First-principles data

DFT-PBEsol run on ScInP₂ (space group P4/mmm, No. 123) finished: unit cell volume = 78.20 Å³, number of atoms in the cell = 4